PBEsol predicts that Y4Ni3PdSi2 (Cm) has a unit cell volume of 357.7 Å³ and a number of atoms in the cell of 20.
MACE-MPA-0 (a learned potential that was trained on PBE), at its own relaxed structure and not DFT's predicts that B1 LiBr has a unit cell volume of 168.7 Å³, a number of atoms in the cell of 8 and a volume per atom of 21.09 Å³.
HSE06 predicts that SiSn (P-3m1, #164) has a unit cell volume of 215.9 Å³ and a number of formula units Z of 4.
rev-vdW-DF2 gives ordered MgSe0.75S0.25 (P-43m, #215) a unit cell volume (8 atoms) of 210.1 Å³.
MACE-MPA-0 (machine-learned potential) gives LiNbN2 (R-3m, #166) a unit cell volume (hexagonal axes) of 128.4 Å³ and a number of atoms in the cell of 12.
PBEsol gives KYSn2O6 (I-42m, #121) a unit cell volume (Z = 2) of 255.8 Å³.
PBE gives Th2Al (I4/mcm) a unit cell volume (12 atoms) of 337.9 Å³.
r2SCAN+rVV10 predicts that Cs3Ca2Br7 (I4/mmm, #139) has a unit cell volume of 923.0 Å³ and a number of formula units Z of 2.
r2SCAN gives Ba2Pt3AuSn4 (P-4m2, #115) a unit cell volume of 247.0 Å³ and a number of formula units Z of 1.
AM05 gives ScCl3 (Pm-3m, #221) a unit cell volume (4 atoms) of 120.8 Å³.
r2SCAN gives ThCr2Si2-type SrCo2Si2 a unit cell volume (Z = 2) of 165.2 Å³.
PET-MAD-S 1.6 (machine-learned potential) predicts that Y2PdGe2 (P4/mbm) has a unit cell volume (10 atoms) of 206.2 Å³.
PBEsol predicts that TaMnCoAl (F-43m, #216) has a unit cell volume of 202.9 Å³ and a number of formula units Z of 4.
r2SCAN gives Sn2Hg2ZnS5 (R3m, #160) a unit cell volume (hexagonal axes, Z = 3) of 831.7 Å³.
rev-vdW-DF2 gives AuBi2F12 (P-1, #2) (remark: doubtful: a reported test of magnetic order or of stability may not show what is said of it) a unit cell volume of 214.7 Å³ and a number of atoms in the cell of 15.
SOGGA predicts that CaCd3ZnTe5 (R3m, #160) has a unit cell volume (hexagonal axes) of 1021 Å³ and a number of formula units Z of 3.
HSE06 predicts that BaSr4N2S2 (C2/m, #12) has a unit cell volume (18 atoms) of 468.2 Å³.
r2SCAN predicts that Cs2RbAs (F-43m, #216) has a unit cell volume (Z = 4) of 661.4 Å³.
GAM gives MnIr4CuAl2 (P4/mmm) a unit cell volume of 109.3 Å³, a number of atoms in the cell of 8 and a volume per atom of 13.67 Å³.
r2SCAN+rVV10 gives ZnAlPSe (P3m1, #156) a unit cell volume of 170.7 Å³ and a number of atoms in the cell of 8.
PET-OMAD-S (machine-learned potential) gives HgSe (P3_221, #154) a unit cell volume (6 atoms) of 152.0 Å³.
r2SCAN gives Tl4In2Cr3HfTi2Se16 (P-1, #2) a unit cell volume (28 atoms) of 767.5 Å³.
r2SCAN+U gives Ca2CrTiO6 (P2_1/c, #14) a unit cell volume (20 atoms) of 216.6 Å³ and a volume per atom of 10.83 Å³.
PBEsol predicts that Cu2ZnGeTeSe3 (P1) has a unit cell volume of 181.4 Å³, a number of atoms in the cell of 8 and a volume per atom of 22.68 Å³.